Calculated properties

formula	symmetry	method	remark	result
CaSn4Te5	Immm	r2SCAN with spin–orbit coupling	The undoped crystal's own electrons and holes change the coefficient by 10 μV/K or more up to 10¹⁸ per cm³ at 600 K and up to 10¹⁹ at 900 K, and the second set's often at heavier doping and lower temperature too. Those values hang on the gap, and on giving electrons and holes the same relaxation time. r2SCAN usually makes a gap too narrow. HSE06 gives these bands a gap of 0.40 eV	undoped conductivity over relaxation time (a, 300 K) 0.0059 ×10¹⁸ per Ω m s; undoped conductivity over relaxation time (a, 600 K) 0.26 ×10¹⁸ per Ω m s; undoped conductivity over relaxation time (a, 900 K) 1.4 ×10¹⁸ per Ω m s; undoped conductivity over relaxation time (b, 300 K) 0.0080 ×10¹⁸ per Ω m s; undoped conductivity over relaxation time (b, 600 K) 0.36 ×10¹⁸ per Ω m s; undoped conductivity over relaxation time (b, 900 K) 2.0 ×10¹⁸ per Ω m s
PtP2S6	C2	r2SCAN with spin–orbit coupling	The undoped crystal's own electrons and holes change the coefficient by 10 μV/K or more up to 10¹⁸ per cm³ at 900 K, and the second set's often at heavier doping and lower temperature too. Those values hang on the gap, and on giving electrons and holes the same relaxation time. r2SCAN usually makes a gap too narrow. HSE06 gives these bands a gap of 1.85 eV	undoped conductivity over relaxation time (600 K) 5.9e-05 ×10¹⁸ per Ω m s; undoped conductivity over relaxation time (900 K) 0.0058 ×10¹⁸ per Ω m s